formula & space group & functional & result \\
\hline
HfZr2Pt4As4 & Pm & DFT-LDA & unit cell volume 191.4 Å³; number of formula units Z 1 \\
Si3Ge5 & Cm & PET-OMat-S (machine-learned potential) & unit-cell volume 358.4 Å³; number of formula units Z 2 \\